compound  space group  theory  net moment [μB/atom]
MgTiCu₂  P4/mmm  WC  0.10
Cs₂Co₂O₅  Cmcm  r²SCAN  0.00
Sr₂MgUS₅  Cmc2₁  r²SCAN  0.22
strontium indium sulfide (SrIn₂S₄)  Cccm  r²SCAN  0.00
La2ScIn2  Immm  r²SCAN  0.30
TcH8As4O16  P-1  HSE06+D3  0.00
cubic cesium perchlorate  -  r²SCAN  0.00
V₃B₇O₁₂NI  I-4c2  r2SCAN+U  0.33